Simulation summary

| compound | space group | method | remark | result |
|---|---|---|---|---|
| LiZr3Al2N | Fd-3m, No. 227 | r2SCAN | - | cell volume 1851 Å³; number of atoms in the cell 112 |
| Y6Pd2O | P21/c | r2SCAN | - | unit cell volume 435.6 Å³; number of atoms in the cell 18; volume per atom 24.20 Å³ |
| Rb2Au2SeTe | Amm2 | PBEsol | - | volume of the conventional unit cell 417.3 Å³; number of formula units Z 2 |
| Ba2SrAs2 | P-3m1, No. 164 | N12 | - | cell volume 176.7 Å³; number of atoms in the cell 5 |
| NaCuTe | P6_3/mmc, No. 194 | r²SCAN+rVV10 | - | cell volume V 139.6 Å³; number of formula units Z 2 |
| FeCr2O4 | Fd-3m, No. 227 | PBE | - | volume of the unit cell 590.2 Å³; number of atoms in the cell 56 |
| TaPt4S7Se3 | P3m1 | rev-vdW-DF2 | - | unit cell volume (15 atoms) 293.3 Å³ |
| Zr3TiSe8 | Amm2, No. 38 | SevenNet-l3i5 (machine-learned potential) | doubtful: it relaxed to a cell whose proportions differ from the given one's by over 8% | volume of the conventional unit cell 652.3 Å³; number of atoms in the cell 24 |
| YAg4Al2 | I4/mmm, No. 139 | r2SCAN | - | volume of the unit cell 255.8 Å³; number of formula units Z 2; volume per atom 18.27 Å³ |
| Fe7Al2 | P-3m1 | PET-OMat-S (machine-learned potential) | - | unit cell volume 105.8 Å³; number of atoms in the cell 9 |
| LiBH4 | Pnma, No. 62 | r2SCAN | - | unit cell volume (Z = 4) 205.7 Å³ |
| CdZn5S5Se | P3m1, No. 156 | revPBE+D3(BJ) | - | unit-cell volume (12 atoms) 247.3 Å³; volume per atom 20.61 Å³ |
| ZrTiO4 | I-4m2, No. 119 | PBE | - | cell volume 158.2 Å³; number of atoms in the cell 12 |
| CdZnCl4 | C2/m, No. 12 | BLYP+D3 | - | cell volume 277.0 Å³; number of formula units Z 2 |
| LiSb2AsO8 | Cmmm | r²SCAN+rVV10 | - | cell volume 249.1 Å³; number of atoms in the cell 24 |
| Zr2CuSn | P4/mmm | optPBE-vdW | - | unit cell volume 80.14 Å³; number of formula units Z 1 |
| VO(OH) | Pc, No. 7 | r²SCAN+U | - | volume of the unit cell 66.48 Å³; number of formula units Z 2; volume per atom 8.310 Å³ |
| MgAl2S4 | R-3m, No. 166 | r2SCAN | - | unit cell volume (hexagonal axes, 21 atoms) 442.7 Å³ |
| Nd5AgSe8 | I-4, No. 82 | r2SCAN | - | volume of the conventional unit cell (28 atoms) 711.2 Å³; volume per atom 25.40 Å³ |
| InGa5P3Sb3 | P3m1 | MACE-MPA-0 (machine-learned potential) | - | conventional cell volume (12 atoms) 316.2 Å³; volume per atom 26.35 Å³ |
| AlB2P3 | P3m1, No. 156 | PBE | - | cell volume (6 atoms) 87.55 Å³ |
| MgZn3S4 | P-43m | r2SCAN | - | unit cell volume 162.6 Å³; number of atoms in the cell 8 |
| half-Heusler LaPtBi | F-43m | r²SCAN+rVV10 | - | cell volume V 329.0 Å³; number of atoms in the cell 12; volume per atom 27.42 Å³ |
| CaLaSi2 | Amm2, No. 38 | r2SCAN | - | volume of the conventional unit cell (8 atoms) 197.8 Å³; volume per atom 24.72 Å³ |